Formula  Space group  System  Functional  Remark  Result
I41md TaP(103) on P21/c La2SiO5(10-1)  -  -  r2SCAN+rVV10 with HSE06 band edges  this method failed a lab check: a barrier's change between two metals on one substrate  electron barrier 2.46 eV; hole barrier 3.78 eV
Sr2CrVO6  Fm-3m  -  r2SCAN+U  -  shear modulus 115 GPa; Young's modulus 286 GPa; Poisson ratio 0.24; density 5.49 g/cm³; hydrostatic bulk modulus 185 GPa; universal anisotropy index 0.03
Ir2Ni3  R-3m  -  r2SCAN meta-GGA  -  magnetisation 0.67 T; spin polarisation at Fermi level -36 %
F7VY  P21/c  -  HSE06 hybrid DFT  -  sizes of the largest moments within atomic spheres (V) 0.77 μB
AlCl3  C2/m  (001) surface, ending in 3 Cl over 2 Al  r2SCAN+rVV10  -  outer atoms move out from slab middle (Cl) 0.01 Å
FePt3(100) surface  I4/mmm  3.9 Å thick  DFT (PBEsol)  -  work function 5.38 eV
CsH5N2  Pnma  valence-band holes  r2SCAN + spin-orbit coupling  The holes are so heavy that they may hop rather than move in bands, which the calculation assumes  Seebeck coefficient at 900 K (doping 1e+18 per cm³) 837 μV/K; Seebeck coefficient at 900 K (doping 1e+19 per cm³) 639 μV/K; Seebeck coefficient at 900 K (doping 1e+20 per cm³) 440 μV/K; Seebeck coefficient at 900 K (doping 1e+21 per cm³) 238 μV/K
AgCdCuS4Sn  I-4  -  DFT (PBEsol)  -  lowest optical phonon at the zone centre (negative if imaginary) 44.49 cm⁻¹
Au3In2Ga  Cmcm  -  r2SCAN meta-GGA  -  shear modulus 18 GPa; Young's modulus 51 GPa
Ba8In2Mg  C2/m  -  r2SCAN meta-GGA  -  magnetic moment 0.09 μB/atom
Mn2Te5Y2  C2/m  -  r2SCAN+rVV10  -  formation energy -1.12 eV/atom
F6LiMoTl  C2  -  HSE06 hybrid DFT  -  theoretical least direct gap 2.32 eV
a-Ge25Se48Te27  -  -  r2SCAN with HSE06's shift  a learned potential made the glass  refractive index at 1550 nm 2.830
Cu15O16  P-1  -  r2SCAN+U+rVV10  -  magnetic moment 0.00 μB/atom
C8H10N2O7S  P-1  -  r2SCAN+rVV10  -  electron effective mass 14.00 m_e
Rh4Zn2AlSn  P4/mmm  (100) surface, ending in Rh2ZnSn over Rh2ZnAl  r2SCAN meta-GGA  -  work function 4.63 eV
KNaS  Pnma  substitutional Cl on the S site  HSE06 hybrid DFT  further charges may be stable  transition level above valence band (+1/0) 3.54 eV; transition level below conduction band (+1/0) 0.07 eV
Nb2Ru2Zn  Cmcm  -  r2SCAN meta-GGA  -  states at the Fermi level 0.64 per eV per atom
CeGe2Mn2  I4/mmm  -  r2SCAN meta-GGA  -  formation energy -0.60 eV/atom
Al2Co2Si  P-3m1  -  DFT (PBEsol)  -  bulk modulus 172 GPa
BrClK6O2  Cmmm  -  r2SCAN+rVV10 shifted to the HSE06 gap  -  refractive index at long wavelengths 1.62; electronic permittivity 2.63; refractive index at 589 nm 1.69; birefringence at long wavelengths 0.005; birefringence at 589 nm 0.006; onset of direct absorption at 1 per μm 2.38 eV
F6GdK3  P21/c  155Gd Mössbauer spectrum  r2SCAN meta-GGA  -  isomer shift against a source in SmPd3 (Gd) 0.55 mm/s; quadrupole coupling (Gd) 2.39 mm/s; field gradient Vzz (Gd) 5.42 ×10²¹ V/m²; field gradient's asymmetry (Gd) 0.45
BGd3O9W  P63  600 K  r2SCAN meta-GGA  -  frequency below which heat is carried (50%) 46 cm-1; frequency below which heat is carried (90%) 193 cm-1
orthorhombic bismuth triborate  -  substitutional Ge on the B site, Wyckoff position 4a (0.0, 0.82, 0.08)  HSE06 hybrid DFT  -  transition level above valence band (+1/-1) 4.08 eV; transition level below conduction band (+1/-1) 1.29 eV